{"compound": "Nb4Mo3Ru2", "space_group": "P-3m1", "system": "(0001) surface, 8.2 Å film", "method": "DFT-r2SCAN", "mean distance to the nearest neighbour [Å]": 2.595, "distance between the film's outermost nuclei [Å]": 6.889, "shortest distance between two atoms [Å]": 2.479}
{"compound": "Cu3AsSe4", "space_group": "Pmn21, No. 31", "system": "using the Cu3AsS4 cell parameters", "method": "DFT-PBEsol", "mean distance to the nearest neighbour [Å]": 2.333, "mean distance from the Se site to its 4 nearest neighbours [Å]": 2.381}
{"compound": "RhB(10-10)", "space_group": "P63/mmc, No. 194", "system": "film thickness 5.8 Å", "method": "DFT-r2SCAN", "mean distance to the nearest neighbour [Å]": 2.048, "distance between the film's outermost nuclei [Å]": 4.704, "shortest distance between two atoms [Å]": 1.925}
{"compound": "AuBiO2(001)", "space_group": "P21/m, No. 11", "system": "film thickness 11.8 Å", "method": "DFT-r2SCAN", "mean distance to the nearest neighbour [Å]": 2.057, "distance between the film's outermost nuclei [Å]": 9.643, "shortest distance between two atoms [Å]": 2.013}
{"compound": "RhBi2(010)", "space_group": "P21/c, No. 14", "system": "film thickness 3.4 Å", "method": "DFT-r2SCAN", "mean distance to the nearest neighbour [Å]": 2.606, "distance between the film's outermost nuclei [Å]": 2.738, "shortest distance between two atoms [Å]": 2.580}
{"compound": "SrNiF4", "system": "slab model of the (010) surface, slab thickness of about 7 Å, indexed in the ordered cell, F atoms nearest the surface replaced with Cl", "method": "DFT-PBEsol", "mean distance to the nearest neighbour [Å]": 2.091, "height between the outermost atoms [Å]": 6.701, "distance from a replaced site to the nearest atom of the rest of the film [Å]": 2.255}
{"compound": "RuAl2", "space_group": "Fddd, No. 70", "system": "(100) biaxial strain, ε_∥ = +1%, ε_⊥ = 0", "method": "DFT-r2SCAN", "mean distance to the nearest neighbour [Å]": 2.590, "shortest distance from Al to its first shell of neighbours [Å]": 2.590, "longest distance from Al to its first shell of neighbours [Å]": 2.753}
{"compound": "famatinite (Cu3SbS4)", "system": "uniaxially strained by +2% along [100], zero transverse strain", "method": "DFT-r2SCAN", "mean distance to the nearest neighbour [Å]": 2.322, "shortest distance from Cu to its first shell of neighbours [Å]": 2.302, "longest distance from Cu to its first shell of neighbours [Å]": 2.314}
{"compound": "Pb3S2Se(010)", "space_group": "P21/m, No. 11", "system": "film thickness 8.4 Å", "method": "DFT-r2SCAN", "mean distance to the nearest neighbour [Å]": 2.755, "distance between the film's outermost nuclei [Å]": 6.566, "shortest distance between two atoms [Å]": 2.720}
{"compound": "Pd3CuIn2(110)", "space_group": "P4/mmm, No. 123", "system": "film thickness 9.2 Å", "method": "DFT-r2SCAN", "mean distance to the nearest neighbour [Å]": 2.673, "distance between the film's outermost nuclei [Å]": 7.458, "shortest distance between two atoms [Å]": 2.591}
{"compound": "PtAl3(100)", "space_group": "Pnma, No. 62", "system": "film thickness 10.2 Å", "method": "DFT-r2SCAN", "mean distance to the nearest neighbour [Å]": 2.489, "distance between the film's outermost nuclei [Å]": 8.822, "shortest distance between two atoms [Å]": 2.447}
{"compound": "CrNi5", "space_group": "Cmmm, No. 65", "system": "using the WNi5 cell parameters", "method": "DFT-r2SCAN", "mean distance to the nearest neighbour [Å]": 2.487, "mean distance from the Cr site to its 12 nearest neighbours [Å]": 2.522}